Simulation summary

β-B2O3 in Cmc21 by HSE06 -> total magnetic moment per formula unit 0.00 μB